formula; symmetry; functional; result
CSi3; R3m; DFT-PBE; volume of the conventional unit cell (hexagonal axes, Z = 3) 177.9 Å³
zinc-blende GeSi; F-43m; r²SCAN+rVV10; "unit cell volume 169.3 Å³; number of atoms in the cell 8"
BaSi7P10; P1; DFT-PBEsol; unit cell volume (Z = 1) 361.6 Å³
MgZrIrCu; F-43m; HISS; unit cell volume (16 atoms) 259.5 Å³
HfZrTiN3; C2/m; MACE-MPA-0 (machine-learned potential); "unit cell volume 269.9 Å³; number of atoms in the cell 24"
Sc4ZrN5; I4/m; DFT-r2SCAN; conventional cell volume (20 atoms) 229.6 Å³
TiNbCo4; R-3m; PET-OMat-S (machine-learned potential); "cell volume V (hexagonal axes, Z = 6) 448.0 Å³; volume per atom 12.45 Å³"
AgInS2; Cm; DFT-r2SCAN; cell volume (24 atoms) 532.6 Å³
TiPd2Zn3; P4mm; DFT-r2SCAN; "unit cell volume 87.07 Å³; number of formula units Z 1"
BaAu2Ni; R-3m; HSE12s+SOC; "volume of the conventional unit cell (hexagonal axes) 297.1 Å³; number of formula units Z 3"
BaAl9Bi2Sb7Te; R3m; r²SCANh; "volume of the conventional unit cell (hexagonal axes) 1862 Å³; number of formula units Z 3"
HfScCu; P4/mmm; r²SCAN+rVV10; "unit-cell volume 112.1 Å³; number of formula units Z 2; volume per atom 18.69 Å³"
Sn2Si5C6Ge; R3m; SevenNet-0 (machine-learned potential); "conventional cell volume (hexagonal axes) 561.5 Å³; number of atoms in the cell 42"
TlSe-type TlInS2; I4/mcm; DFT-PBEsol; "unit-cell volume 396.2 Å³; number of formula units Z 4"
Ta2NbWGe2Si6; I4mm; BEEF-vdW; "cell volume V 356.7 Å³; number of atoms in the cell 24"
YAlCO; P63mc; WC; "conventional cell volume 106.0 Å³; number of atoms in the cell 8"
RbAgC2; P4/mmm; DFT-r2SCAN; "conventional cell volume 107.1 Å³; number of formula units Z 1"
Cd2HgZn2Te5; R3m; DFT-PBEsol; "conventional cell volume (hexagonal axes) 950.4 Å³; number of atoms in the cell 30"
CdI2-type SiS2; -; r²SCAN+D3(BJ); "volume of the unit cell 54.33 Å³; number of formula units Z 1"
Co; Pm-3n; DFT (LDA); "conventional cell volume 82.71 Å³; number of atoms in the cell 8; volume per atom 10.34 Å³"
CaLa2AlO; P4/mmm; SCAN+rVV10; "volume of the conventional unit cell (Z = 1) 121.6 Å³; volume per atom 24.31 Å³"
KPbF3; R3c; DFT-r2SCAN; "unit cell volume (hexagonal axes) 576.9 Å³; number of formula units Z 6"
SrAu2In2; P4/nmm; MS1; "unit cell volume 247.8 Å³; number of atoms in the cell 10; volume per atom 24.78 Å³"
Nb3Ru3Ge2Si; P31m; DFT-r2SCAN; "volume of the unit cell 136.4 Å³; number of atoms in the cell 9"